Computed values

[rVV10] CrSCl [P3m1]: unit cell volume (Z = 1) = 59.51 Å³
[r2SCAN+U] AgNiF6 [P-1]: volume of the unit cell = 98.24 Å³, number of atoms in the cell = 8
[AM05] YPtSb [F-43m]: unit-cell volume = 277.7 Å³, number of atoms in the cell = 12
[LDA] AlN [F-43m]: volume of the conventional unit cell = 81.34 Å³, number of formula units Z = 4, volume per atom = 10.17 Å³
[GGA-PBEsol] LuN2Zr [Pmma, No. 51]: cell volume = 492.8 Å³, number of atoms in the cell = 40
[r²SCAN] Rb3H2(BH4) [Cmc21]: unit cell volume = 782.4 Å³, number of formula units Z = 4
[r²SCAN] Ga7GeO12 [R-3, No. 148]: volume of the conventional unit cell (hexagonal axes) = 612.0 Å³, number of formula units Z = 3
[r2SCAN+rVV10] Be4F6Se [F-43m, No. 216]: volume of the conventional unit cell = 695.2 Å³, number of formula units Z = 4
[r²SCAN] CsPdInF6 [F-43m]: volume of the conventional unit cell = 631.4 Å³, number of formula units Z = 4
[PET-MAD-S 1.6 (machine-learned potential)] CuO2Tl [R-3m, No. 166]: volume of the unit cell (hexagonal axes) = 183.4 Å³, number of formula units Z = 3
[GGA-PBEsol] Li3AgHg2Si2Se8 [P1]: unit cell volume = 385.6 Å³, number of atoms in the cell = 16
[HSE] AlGa3N2P2 [I4/mmm, No. 139]: cell volume = 208.2 Å³, number of formula units Z = 2, volume per atom = 13.01 Å³
[r²SCAN] ZrMoSi6 [P4/mmm]: volume of the unit cell = 117.2 Å³, number of atoms in the cell = 8, volume per atom = 14.65 Å³
[GGA-PBEsol] AgCu8 [I4/mmm, No. 139]: unit cell volume (18 atoms) = 215.6 Å³, volume per atom = 11.98 Å³
[LDA] ZrAu2Al [Fm-3m]: unit cell volume = 276.6 Å³, number of formula units Z = 4
[GGA-PBE] CTa [P63/mmc, No. 194]: unit cell volume (4 atoms) = 52.25 Å³, volume per atom = 13.06 Å³